First-principles data

formula  symmetry  method  unit cell volume [Å³]  number of formula units Z
tetragonal AlZn<sub>2</sub>V  P4/mmm, no. 123  r2SCAN meta-GGA  54.92  1